Simulation summary

formula, symmetry, theory, remark, result
Mg2HfZrO6, Fm-3m, DFT-PBEsol, -, unit-cell volume (40 atoms) 535.5 Å³; volume per atom 13.39 Å³
rhombohedral CdTlAs, No. 166, DFT (r2SCAN), -, "unit-cell volume (hexagonal axes, 18 atoms) 502.2 Å³; volume per atom 27.90 Å³"
trigonal Ba₃Ge₄Si₂, No. 157, DFT (r2SCAN), -, unit-cell volume 244.6 Å³; number of atoms in the cell 9
hexagonal KZnBi, No. 194, DFT (r2SCAN), -, unit-cell volume 201.4 Å³; number of atoms in the cell 6
rhombohedral Ba₂Al₉, No. 167, DFT (r2SCAN), -, unit-cell volume (hexagonal axes) 1546 Å³; number of atoms in the cell 66
rock-salt AgCl, Fm-3m, MACE-MPA-0 (machine-learned potential), -, unit-cell volume (Z = 4) 178.1 Å³; volume per atom 22.27 Å³
orthorhombic ScTi₂NbO₇, No. 63, DFT (r2SCAN), -, unit-cell volume (Z = 4) 455.3 Å³
WC, P4/nmm, DFT (r2SCAN), -, unit-cell volume 41.94 Å³; number of formula units Z 2; volume per atom 10.48 Å³
rhombohedral K₂BeGeCl₆, No. 146, DFT (r2SCAN), -, "unit-cell volume (hexagonal axes, Z = 3) 933.6 Å³"
Pb2O3, P21/c, LAK, -, unit-cell volume 323.0 Å³; number of atoms in the cell 20; volume per atom 16.15 Å³
tetragonal Rb₂MnBr₄, No. 123, r2SCAN+U, -, unit-cell volume (7 atoms) 276.3 Å³
tetragonal HfCr₄In₃, No. 123, hybrid DFT (HSE06), doubtful: it relaxed to a cell whose proportions differ from the given one's by over 8%, unit-cell volume (Z = 1) 155.2 Å³; volume per atom 19.40 Å³